DFT results

According to PET-OMAD-S (machine-learned potential), tetragonal SnSrS2 [P4/mmm] has an E_form of -1.34 eV/atom.
According to r²SCAN, orthorhombic FeTiP [Pnma] has a logarithmic volume derivative of the magnetic moment of 2.42 and a B of 166 GPa.
According to r2SCAN+rVV10 with HSE06 band edges, a zirconium atom occupying a thulium lattice site (Zr_Tm) in tetragonal thulium oxyiodide [P4/nmm] has a number of unpaired non-4f electrons (q = +1) of 0.00 and a number of unpaired non-4f electrons (q = 0) of 1.
According to GGA-PBEsol, orthorhombic CuLuBaTe3 [Cmcm] has an energy at which optical absorption first reaches 10 per micrometre of 2.203 eV, a power reflection coefficient at 589 nm of 36.87 %, a n(589 nm) of 4.060, a k (589 nm) of 0.348, a n(193 nm) of 1.492 and a k (193 nm) of 2.167.